First-principles data

Cd3HgSSeTe2 (space group Amm2); r2SCAN; unit-cell volume (16 atoms) 498.0 Å³
BaRh2 (space group Fd-3m); r2SCAN; unit-cell volume (Z = 8) 487.7 Å³; volume per atom 20.32 Å³
Sr2HfTiO6 (space group I4/m); PBEsol; unit-cell volume 252.2 Å³; number of formula units Z 2
Ba12IrAg6 (space group R-3); r2SCAN; unit-cell volume (hexagonal axes, 57 atoms) 2592 Å³; volume per atom 45.48 Å³
AlB2N3 (space group Cmc2_1); optB88-vdW; unit-cell volume 178.5 Å³; number of formula units Z 4
KNbTe2 (space group P63/mmc); r2SCANh; unit-cell volume 224.8 Å³; number of formula units Z 2
TaRhGa (space group P6_3/mmc); r2SCAN; unit-cell volume (Z = 2) 90.36 Å³
W2O3 (space group R-3c); PBEsol; unit-cell volume (hexagonal axes, 30 atoms) 316.1 Å³
SnTe (space group Pm-3m); HSEsol; unit-cell volume (Z = 1) 54.14 Å³
MgNi2Al (space group P4/mmm); PBEsol; unit-cell volume 50.82 Å³; number of formula units Z 1; volume per atom 12.71 Å³
RuCu2 (space group Cmcm); r2SCAN-L; unit-cell volume (Z = 4) 152.2 Å³
Li3FeN2 (space group I-42d); r2SCAN; unit-cell volume (Z = 4) 216.2 Å³
ZrTiOSe (space group P-6m2); BEEF-vdW; unit-cell volume 120.5 Å³; number of formula units Z 2
Sr2LaTaO6 (space group C2/m); MACE-MPA-0+D3(BJ) (machine-learned potential); unit-cell volume 305.1 Å³; number of formula units Z 2
ordered Sn0.125Si0.375Ge0.5 (space group R3m); r2SCAN; unit-cell volume (hexagonal axes) 553.3 Å³; number of atoms in the cell 24
RbYNi4As4 (space group P4/nmm); r2SCAN; unit-cell volume (Z = 2) 376.2 Å³; volume per atom 18.81 Å³
SnSbCl (space group P3m1); r2SCAN+D3(BJ); unit-cell volume 91.61 Å³; number of formula units Z 1
MgScHf2N (space group P4/mmm); r2SCAN+SOC; unit-cell volume (Z = 1) 88.69 Å³
Ga31O45(BO3) (space group R3); B3LYP; unit-cell volume (hexagonal axes) 2369 Å³; number of atoms in the cell 240
gamma-MnO2 (space group C2/m); PBEsol (remark: not the ground state); unit-cell volume 172.0 Å³; number of atoms in the cell 18; volume per atom 9.557 Å³
defect pyrochlore NaSbO3; r2SCAN; unit-cell volume (Z = 16) 1080 Å³
AgInW2O8 (space group P2/c); PBEsol; unit-cell volume (24 atoms) 298.7 Å³
NbOI3 (space group C2); r2SCAN+rVV10; unit-cell volume (20 atoms) 626.0 Å³; volume per atom 31.30 Å³
Ca2HfTiSb4 (space group P2/m); MACE-MPA-0 (machine-learned potential); unit-cell volume 218.6 Å³; number of formula units Z 1; volume per atom 27.33 Å³